Simulation summary

We ran r²SCAN + spin-orbit coupling on holes in C₁₀H₁₆Li₄N₂O₁₀ in P1̄ (remark: The holes are so heavy that they may hop rather than move in bands, which the calculation assumes) and found that its maximum power factor per unit relaxation time (PF/τ) at 300 K is 3.5 ×10¹⁰ W/(m K² s), its maximum power factor per unit relaxation time (PF/τ) at 600 K is 3.5 ×10¹⁰ W/(m K² s) and its maximum power factor per unit relaxation time (PF/τ) at 900 K is 3.5 ×10¹⁰ W/(m K² s).
We ran r²SCAN + spin-orbit coupling on holes in BaAg2SiTe3Se in P1 (remark: The undoped crystal's own electrons and holes change the coefficient by 10 μV/K or more up to 10¹⁹ per cm³ at 600 K and up to 10¹⁹ at 900 K, and the second set's often at heavier doping and lower temperature too. Those values hang on the gap, and on giving electrons and holes the same relaxation time. r2SCAN usually makes a gap too narrow. HSE06 gives these bands a gap of 0.55 eV) and found that its maximum power factor per unit relaxation time (PF/τ) at 300 K is 2.5 ×10¹⁰ W/(m K² s), its maximum power factor per unit relaxation time (PF/τ) at 600 K is 6.9 ×10¹⁰ W/(m K² s) and its maximum power factor per unit relaxation time (PF/τ) at 900 K is 12 ×10¹⁰ W/(m K² s).
We ran r²SCAN + spin-orbit coupling on holes in Ge₂Sb₂S₅ in P3̄m1 (remark: The undoped crystal's own electrons and holes change the coefficient by 10 μV/K or more up to 10²⁰ per cm³ at 300 K, up to 10²⁰ at 600 K and up to 10²¹ at 900 K, and the second set's often at heavier doping and lower temperature too. Those values, of which some even have their sign reversed, hang on the overlap, and on giving electrons and holes the same relaxation time. r2SCAN can close a real gap. HSE06 gives these bands a gap of 0.07 eV) and found that its maximum power factor per unit relaxation time (PF/τ) at 600 K is 3.3 ×10¹⁰ W/(m K² s).
When electrons in ThPtSn in F-43m is calculated with r²SCAN + spin-orbit coupling (remark: The undoped crystal's own electrons and holes change the coefficient by 10 μV/K or more up to 10¹⁸ per cm³ at 600 K and up to 10¹⁹ at 900 K, and the second set's often at heavier doping and lower temperature too. Those values hang on the gap, and on giving electrons and holes the same relaxation time. HSE06 gives these bands a gap of 0.95 eV), the maximum power factor per unit relaxation time (PF/τ) at 300 K is 29 ×10¹⁰ W/(m K² s), the maximum power factor per unit relaxation time (PF/τ) at 600 K is 85 ×10¹⁰ W/(m K² s) and the maximum power factor per unit relaxation time (PF/τ) at 900 K is 130 ×10¹⁰ W/(m K² s).
When holes in Cu2ZnSiTe2Se2 in C2 is calculated with r²SCAN + spin-orbit coupling (remark: The undoped crystal's own electrons and holes change the coefficient by 10 μV/K or more up to 10¹⁸ per cm³ at 600 K and up to 10¹⁹ at 900 K, and the second set's often at heavier doping and lower temperature too. Those values, of which some even have their sign reversed, hang on the gap, and on giving electrons and holes the same relaxation time. r2SCAN usually makes a gap too narrow. HSE06 gives these bands a gap of 1.24 eV), the maximum power factor per unit relaxation time (PF/τ) at 300 K is 10 ×10¹⁰ W/(m K² s), the maximum power factor per unit relaxation time (PF/τ) at 600 K is 35 ×10¹⁰ W/(m K² s) and the maximum power factor per unit relaxation time (PF/τ) at 900 K is 60 ×10¹⁰ W/(m K² s).
We ran HSE06 + spin-orbit coupling on electrons in the conduction band of Cs₃AlGe₂O₇ in C2/c and found that its maximum power factor per unit relaxation time (PF/τ) at 300 K is 2.6 ×10¹⁰ W/(m K² s), its maximum power factor per unit relaxation time (PF/τ) at 600 K is 7.3 ×10¹⁰ W/(m K² s) and its maximum power factor per unit relaxation time (PF/τ) at 900 K is 13 ×10¹⁰ W/(m K² s).
When electrons in the conduction band of ScAsS₃ in Pnma is calculated with HSE06 + spin-orbit coupling, the maximum power factor per unit relaxation time (PF/τ) at 300 K is 24 ×10¹⁰ W/(m K² s), the maximum power factor per unit relaxation time (PF/τ) at 600 K is 36 ×10¹⁰ W/(m K² s) and the maximum power factor per unit relaxation time (PF/τ) at 900 K is 44 ×10¹⁰ W/(m K² s).
We ran r²SCAN + spin-orbit coupling on holes in ZnBe₃Se₄ in P4̄3m and found that its max. power factor/τ (Seebeck magnitude ≥ 100 μV/K, T = 600 K) is 27 ×10¹⁰ W/(m K² s).
When holes in ZnAuF₅ in P1̄ is calculated with HSE06 + spin-orbit coupling, the maximum power factor per unit relaxation time (PF/τ) at 300 K is 16 ×10¹⁰ W/(m K² s), the maximum power factor per unit relaxation time (PF/τ) at 600 K is 30 ×10¹⁰ W/(m K² s) and the maximum power factor per unit relaxation time (PF/τ) at 900 K is 35 ×10¹⁰ W/(m K² s).
We ran r²SCAN + spin-orbit coupling on holes in ZnInAsTe in R3m (remark: The undoped crystal's own electrons and holes change the coefficient by 10 μV/K or more up to 10¹⁸ per cm³ at 600 K and up to 10¹⁹ at 900 K, and the second set's often at heavier doping and lower temperature too. Those values hang on the gap, and on giving electrons and holes the same relaxation time. r2SCAN usually makes a gap too narrow. HSE06 gives these bands a gap of 0.81 eV) and found that its max. power factor/τ (Seebeck magnitude ≥ 100 μV/K, T = 600 K) is 18 ×10¹⁰ W/(m K² s) and its max. power factor/τ (Seebeck magnitude ≥ 100 μV/K, T = 900 K) is 39 ×10¹⁰ W/(m K² s).
We ran HSE06 + spin-orbit coupling on electrons in the conduction band of Y₂Ge₂O₇ in C2/m and found that its maximum power factor per unit relaxation time (PF/τ) at 300 K is 2.8 ×10¹⁰ W/(m K² s), its maximum power factor per unit relaxation time (PF/τ) at 600 K is 7.7 ×10¹⁰ W/(m K² s) and its maximum power factor per unit relaxation time (PF/τ) at 900 K is 14 ×10¹⁰ W/(m K² s).
We ran HSE06 + spin-orbit coupling on holes in TiRuIrGa in F4̄3m and found that its max. power factor/τ (Seebeck magnitude ≥ 100 μV/K, T = 300 K) is 4.8 ×10¹⁰ W/(m K² s).